PtLaF7 [P2_1/c, No. 14] by r2SCAN → dNN(Pt–F) 1.94 Å, dNN(La–F) 2.31 Å